DFT results

Ba₈PtSi₂O₁₄ (space group C2/m, no. 12), electrons in the conduction band
functional: r2SCAN+SOC
largest ratio of power factor to scattering time at 300 K: 7.9 ×10¹⁰ W/(m K² s)
largest ratio of power factor to scattering time at 600 K: 7.6 ×10¹⁰ W/(m K² s)
largest ratio of power factor to scattering time at 900 K: 6.2 ×10¹⁰ W/(m K² s)

manganese gallate (space group I4̄, no. 82)
functional: r2SCAN+U shifted to the HSE06 gap
RI (long-wavelength limit): 1.78
ε_inf: 3.16
589 nm refractive index: 1.82
Δn (long-wavelength limit): 0.014
birefringence at 589 nm: 0.012
νd: 25

V₄O₇F₅ (space group P1, no. 1)
functional: r2SCAN+U
TN: 1.7 K
magnetic ordering temperature in the mean-field approximation: 8.5 K
Curie-Weiss temperature θCW: -7.4 K
total magnon bandwidth W_mag: 4.7 meV
maximum spin-wave velocity: 3.2 km/s

Hf2CoIn (space group P4/mmm)
functional: PET-OMat-S (machine-learned potential)
lowest optical-branch frequency at the BZ center (negative for an imaginary mode): 60.08 cm-1

NaAu₂AlF₆ (space group R3̄, no. 148)
functional: PBEsol
lowest optical-branch frequency at the BZ center (negative for an imaginary mode): -41.75 cm-1

Cu₂AlBSe₄ (space group I4̄, no. 82), substitutional vanadium on the copper site, 2a site (0, 0, 0), most favorable growth conditions for the defect
functional: r2SCAN with HSE06 band edges
defect formation energy at mid-gap: 3.67 eV

Ca₄HfN₄ (space group P1̄, no. 2)
functional: r²SCAN
static dielectric constant: 14

BaPtAuSn₂ (space group P4/nmm, no. 129)
functional: r²SCAN
ħω_p (intraband, unscreened): 4.71 eV
smallest principal value of unscreened ħω_p: 3.76 eV
lowest volume plasmon energy Ep: 11.16 eV
negative of the ratio of the real to the imaginary part of the permittivity at 633 nm: 0.61
total solar absorptance of an opaque surface: 39 %
VLT (10 nm film): 34 %

Tl₂BaSe₂ (space group R3̄m, no. 166)
functional: r2SCAN+SOC
spin-orbit-induced spin splitting in the valence band: 0.00 meV
valence-band spin-splitting coefficient α: 0.00 eV Å
spin-orbit-induced spin splitting in the conduction band: 0.00 meV
conduction-band spin-splitting constant α: 0.00 eV Å

ordered Rb₁.₅Na₀.₅AgSb (space group Pm, no. 6)
functional: r2SCAN+rVV10
energy above the convex hull: 29 meV/atom
crystal binding energy relative to isolated atoms: 2.37 eV/atom
crystallographic density Dx: 4.46 g/cm^3
formation energy with SOC: -0.428 eV/atom

Sr₂RuC₁₈H₁₈Br₆ (space group P3̄, no. 147)
functional: r2SCAN+rVV10
crystallographic density Dx: 3.03 g/cm^3
energy relative to competing phases: 68 meV/atom
crystal binding energy relative to isolated atoms: 4.86 eV/atom

Si3Se5S (space group P42/m)
functional: r²SCAN
enthalpy of formation: -0.5 eV/atom

Sr₂TaN₃ (space group C2/c, no. 15), Sm_Sr, Wyckoff site 8f, x = 0.23, y = 0.12, z = 0.42, optimal growth conditions for forming this defect
functional: r2SCAN with HSE06 band edges
defect formation energy at mid-gap: -0.33 eV

Hg3UBr6 (space group Pnnm)
functional: r2SCAN+rVV10
DOS at EF: 0.10 per eV per atom

Ba₂InSn₃ (space group Cm, no. 8)
functional: r²SCAN
volume-normalised absorption cross-section of a small spherical particle in water over 400–700 nm: 11 μm²/μm³
volume-normalised absorption cross-section of a small spherical particle in water over 700–1350 nm: 4.8 μm²/μm³

CrB-type zirconium monosilicide
functional: SOGGA
lowest optical-branch frequency at the BZ center (negative for an imaginary mode): 167.5 cm-1

ordered Hf₀.₅Zr₀.₅O₂ (space group P4̄m2, no. 115), V_Hf, at the allowed chemical potentials that minimize its formation energy
functional: r2SCAN with HSE06 band edges
energy of formation for net charge +4 with the electron chemical potential at the VBM: -0.34 eV
energy of formation for net charge +3 with the electron chemical potential at the VBM: 1.08 eV
energy of formation for net charge +1 with the electron chemical potential at the VBM: 4.05 eV
energy of formation for net charge 0 with the electron chemical potential at the VBM: 5.86 eV
energy of formation for net charge -1 with the electron chemical potential at the VBM: 7.61 eV
energy of formation for net charge -2 with the electron chemical potential at the VBM: 9.70 eV

cubic MgAg (100)/monoclinic La₂SiO₅ (100) interface
functional: r2SCAN+rVV10
closest atomic contact across the interface: 2.02 angstrom
interface dipole potential: 2.26 eV

tetragonal potassium bifluoride
functional: r²SCAN
frequency of the strongest IR mode: 1368 cm-1
highest infrared intensity among the vibrational modes: 2969 km/mol
combined IR intensity of all vibrational modes: 4782 km/mol
largest ωLO among the polar modes: 1700 cm-1

Pd₅Ag₃ (space group Cmmm, no. 65), uniaxially strained by +1.6% along [010], zero transverse strain
functional: PET-OMAD-S (machine-learned potential)
lowest optical-branch frequency at the BZ center (negative for an imaginary mode): 89.60 cm-1

Cr₂NiB₂ (space group Immm, no. 71)
functional: PBEsol
θD from elastic constants: 827.8 K

Y₆PtTe₃S₂ (space group C2/m, no. 12)
functional: r2SCAN+rVV10
ħω_p (intraband, unscreened): 1.91 eV
smallest principal value of unscreened ħω_p: 1.77 eV
lowest volume plasmon energy Ep: 15.95 eV
total solar absorptance of an opaque surface: 60 %
VLT (10 nm film): 55 %
hyperbolic bandwidth: 0.00 eV

Sc6Ag3Zn (space group P21/m)
functional: r²SCAN
DOS at EF: 0.79 per eV per atom

BaAg₂SiSe₃S (space group P1, no. 1)
functional: r2SCAN+rVV10
elastic constant C45: 1.5 GPa
elastic constant C46: 2.2 GPa
elastic constant C56: -3.4 GPa

Na₂ZnTiS₄(101) surface (space group I4̄, no. 82)
functional: r²SCAN
remark: perhaps lowered by a distortion
specific surface energy: 0.4 J m-2

LaCu₂In₄ (space group Pnma, no. 62)
functional: r²SCAN
resistivity–mean free path product along the worst axis: 37.5 ×10⁻¹⁶ Ω m²

La₂Au₃In₅ (space group Cmc2₁, no. 36)
functional: r²SCAN
computed bandgap energy: 0.0 eV

sapphire (alumina), neutral V_O
functional: HSE06
vacancy-induced Δμ_tot: 0.00 Bohr magnetons

Rb₂AlH₂F₃ (space group Cmmm, no. 65)
functional: r²SCAN
energy above the convex hull: 27 meV/atom
crystal binding energy relative to isolated atoms: 3.77 eV/atom
crystallographic density Dx: 2.96 g/cm^3

Ti₂Si₂AsSe (space group P4mm, no. 99)
functional: r²SCAN
volume-normalised absorption cross-section of a small spherical particle in water over 400–700 nm: 8.9 μm²/μm³
volume-normalised absorption cross-section of a small spherical particle in water over 700–1350 nm: 4.6 μm²/μm³

YNbRh₂Bi₂ (space group Pmn2₁, no. 31)
functional: r²SCAN
elastic constant C44: 49.9 GPa
elastic constant C55: 48.6 GPa
elastic constant C66: 51.0 GPa

B5AlAs2Sb4 (space group P3m1)
functional: MACE-MPA-0 (machine-learned potential)
remark: doubtful: the cell is unstable against strain in DFT
C44: 35.53 GPa
νH: 0.330
empirically estimated Vickers hardness: 6.019 GPa
polycrystalline longitudinal sound velocity: 5.374 km/s
aggregate shear-wave velocity VS: 2.708 km/s
θD from elastic constants: 343.2 K